First-principles data

## CuGeBi (space group P3m1, No. 156)
AM05 results
near-Fermi-level density of states (DOS, window half-width ≈ 0.2 eV): 0.361 states/eV per atom
average Fermi velocity: 9.535 10⁵ m/s

## PbSi3 (space group Pmmn, No. 59), on the lattice of SnSi3
SCAN+rVV10 results
near-Fermi-level density of states (DOS, window half-width ≈ 0.2 eV): 0.018 states/eV per atom

## ZrNbSiGe (space group Pmmm, No. 47), +1% biaxial strain in the (100) plane
PBEsol results
near-Fermi-level density of states (DOS, window half-width ≈ 0.2 eV): 0.568 states/eV per atom
average Fermi velocity: 5.337 10⁵ m/s
total energy per atom referenced to zero strain: 1.755 meV atom⁻¹
average in-plane stress (tensile positive): 1.764 GPa

## SnGe3 (space group R3m, No. 160), +1% biaxial strain in the (0001) plane, other dimensions held
PBEsol results
near-Fermi-level density of states (DOS, window half-width ≈ 0.2 eV): 0.075 states/eV per atom
total energy per atom referenced to zero strain: 2.277 meV atom⁻¹
average in-plane stress (tensile positive): 1.376 GPa

## CaCuO2 (space group P4/mmm, No. 123), -1.6% biaxial strain in the (110) plane
MS-PBEl results
near-Fermi-level density of states (DOS, window half-width ≈ 0.2 eV): 0.172 states/eV per atom
average Fermi velocity: 6.890 10⁵ m/s
total energy per atom referenced to zero strain: 5.867 meV atom⁻¹
average in-plane stress (tensile positive): -4.573 GPa

## ZnHfAs2 (space group R-3m, No. 166)
r²SCAN results
near-Fermi-level density of states (DOS, window half-width ≈ 0.2 eV): 0.216 states/eV per atom
average Fermi velocity: 6.082 10⁵ m/s

## LaAuInGe2 (space group I-4m2, No. 119)
r2SCAN-L results
near-Fermi-level density of states (DOS, window half-width ≈ 0.2 eV): 0.367 states/eV per atom

## ZrWS2Te2 (space group P3m1, No. 156)
HSE06 results
near-Fermi-level density of states (DOS, window half-width ≈ 0.2 eV): 0.166 states/eV per atom